r²SCAN run on orthorhombic CaZn2Ti2O7 (Imm2) finished: peak center of the strongest Raman line = 714 cm-1, area % of the strongest Raman peak = 11, Raman scattering efficiency of the most intense mode = 110 ×10⁻⁹ per cm per sr, summed Raman efficiency ΣS_i (all peaks) = 960 ×10⁻⁹ per cm per sr, average electronic dielectric constant = 4.51
DD-r²SCANH with spin-orbit coupling run on rhombohedral CdSnS2 (R-3m) finished: theoretical bandgap energy = 0.7 eV
r²SCAN run on orthorhombic YWN2 (Pnma) finished: rigidity modulus = 160 GPa, Young modulus = 393 GPa, Poisson's coefficient ν = 0.23, mass density = 10.4 g/cc, bulk modulus −V(∂P/∂V) = 242 GPa, Ranganathan–Ostoja-Starzewski anisotropy index = 0.17
r²SCAN+rVV10 run on Rh(111)/LiNbO3(11−20) (lithium niobate type) interface (remark: this method failed a lab check: a work of adhesion's change between two substrates) finished: W_sep = 1.27 J/m2, adhesion energy W_ad (capped at twice the metal's surface energy) = 1.27 J/m2, equilibrium wetting angle θ_eq = 122 °
HSE06 run on monoclinic Ca3HfZr2N6 (C2/m), point defect H_i finished: (+/0) defect level above the top of the valence band = 1.41 eV, (+/0) defect level below the bottom of the conduction band = 0.00 eV
r²SCAN run on trigonal PuZn2P2 (P-3m1) finished: ε′(633 nm) = 11, imaginary relative permittivity (2nk) at 633 nm = 5.5
r²SCAN run on (10-11)-oriented rhombohedral Y4RhZn2Al surface (R-3m), outermost layer a half-occupied layer of Al, subsurface Y finished: isotropic surface stress f (tensile positive) = 1.0 N/m
r²SCAN run on LiCuAl2S4 (Pmn21) finished: formation enthalpy = -1.2 eV atom⁻¹
r²SCAN run on cubic Mg4Ir7Si6 (Im-3m), neutral point defect V_Mg, Mg-rich finished: E_f = 2.9 eV
r²SCAN with HSE06 band edges run on orthorhombic ZnAlON (Pmc2_1), point defect Ni_Zn (remark: further charges may be stable) finished: ZPL (e⁻ capture at q = +1) = 2.45 eV, relaxation energy E_rel (electron capture, initial charge +1) = 0.57 eV, average phonon energy ⟨ħω⟩ for electron trapping at a defect of charge +1 = 76 meV, Huang–Rhys factor S (lower bound, electron capture, q = +1) = 7.4, luminescence peak if a centre of charge +1 captures an electron radiatively = 1.88 eV
HSE06 run on orthorhombic CsRb2VO4 (Pmn2_1) finished: theoretical bandgap energy = 5.0 eV
r²SCAN run on rhombohedral Zr2Fe3Ir (R-3m) finished: m(Zr) = -0.49 μB, m(Fe) = 2.73 μB, m(Ir) = 0.40 μB
r²SCAN run on tetragonal Rb2PdSi5S12 (P4/n) finished: cell volume per atom = 29 A^3/atom
r²SCAN run on γ-Li2BeSiO4 (remark: signs depend on the cell's orientation) finished: piezoelectric charge coefficient d14 = 2.1 pC/N, piezoelectric charge coefficient d25 = 2.0 pC/N, piezoelectric charge coefficient d36 = 1.7 pC/N
r²SCAN run on perovskite HgTiO3 (R-3c) finished: electronic part of the relative permittivity at the r²SCAN level = 7.57
r²SCAN + spin-orbit coupling run on hexagonal BaSb (P-62m) (remark: The undoped crystal's own electrons and holes change the coefficient by 10 μV/K or more up to 10¹⁹ per cm³ at 600 K and up to 10²⁰ at 900 K, and the second set's often at heavier doping and lower temperature too. Those values, of which some even have their sign reversed, hang on the gap, and on giving electrons and holes the same relaxation time. r2SCAN usually makes a gap too narrow. HSE06 gives these bands a gap of 0.50 eV) finished: Seebeck coefficient at zero doping and 300 K with 1/τ(E) ∝ DOS(E) = -311 μV K⁻¹, Seebeck coefficient at zero doping and 600 K with 1/τ(E) ∝ DOS(E) = -189 μV K⁻¹, Seebeck coefficient at zero doping and 900 K with 1/τ(E) ∝ DOS(E) = -164 μV K⁻¹
r²SCAN run on orthorhombic FeCoNiIr (Pmmm) finished: interband contribution to ε_2 at 0.5 eV = 63, interband contribution to ε_2 at 0.75 eV = 38, interband contribution to ε_2 at 1 eV = 31, interband contribution to ε_2 at 1.25 eV = 32, interband contribution to ε_2 at 1.5 eV = 33, interband contribution to ε_2 at 2 eV = 32
r²SCAN run on Ba3Ni2Ga9 (Immm) finished: colour parameter L* = 79, a* coordinate in CIELAB color space = 0.00, yellowness (b*) = 6, C* (CIELAB color) = 6
r²SCAN run on trigonal CsNaPH (P3m1), under 1 GPa pressure finished: theoretical bandgap energy = 1.7 eV
r²SCAN run on orthorhombic Ta4ReWMnCr (Pmm2) finished: electronic density of states near the Fermi level (within about 0.4 eV) = 0.567 states/eV per atom
r²SCAN run on NiPtZn6 (P4/nmm), 2 + 2 superlattice finished: mass density = 10.07 g/cc, average nearest-neighbor distance ⟨d_NN⟩ = 2.611 Å, length of lattice vector a = 3.692 Å, length of lattice vector c = 15.64 Å, mean bond length at the Ni site for 12-fold coordination = 2.625 Å, mean bond length at the Pt site for 12-fold coordination = 2.702 Å
the study of doping limits (r²SCAN+rVV10, against HSE06's band edges) run on CuGePS (R3m) finished: E_C − E_F at the n-type doping limit = -0.27 eV, p-type pinning level E_pin − E_VBM = -0.69 eV, minimum of the electron and hole doping limits = -0.69 eV
revTPSS run on trigonal Ba3Ga3Si2SbO14 (P321) (remark: doubtful: it includes the strain energy of another functional's geometry) finished: formation enthalpy = -2.5 eV atom⁻¹
r²SCAN+U run on monoclinic AgMnF5 (C2/c) finished: J_s = 0.36 T, Fermi-level spin polarization = 100 %
r²SCAN+rVV10 with HSE06 band edges run on ScNiBi(110) [F-43m] grown on TiO2(100) [P4_2/mnm] finished: VBO (film − the substrate) = 3.14 eV, CBO (film − the substrate) = -0.0287 eV
r²SCAN run on monoclinic Ag3RhF6 (P2_1/c) finished: electron mass parallel to the b-axis = 0.50 mₑ, conduction-band effective mass 4° off the bc-plane normal = 0.52 mₑ, electron effective mass at 4° from the c axis = 0.58 mₑ
r²SCAN run on tetragonal Ti6Mn4FeRu (I4/mmm) (remark: doubtful) finished: formation enthalpy = -0.3 eV atom⁻¹
r²SCAN+rVV10 run on trigonal AgZn2InSe4 (P3m1) finished: cell volume per atom = 23 A^3/atom
HSE06+BSE run on thortveitite-type In2Si2O7, ε_[001] = +1.6%, uniaxial finished: refractive index at λ = 589 nm from the Bethe–Salpeter equation = 1.893
PET-OMat-S (machine-learned potential) run on tetragonal Ag2ZnSiS4 (I-42m) (remark: without LO-TO splitting) finished: maximum zone-center phonon frequency (no LO-TO splitting) = 487 cm-1
r²SCAN run on trigonal InGa2AsSb2 (P3m1) finished: length of lattice vector a = 4.334 Å, length of lattice vector c = 10.67 Å
r²SCAN run on trigonal Sr2(CN2)F2 (P-3m1) finished: NN C–N separation = 1.23 Å, NN Sr–F separation = 2.50 Å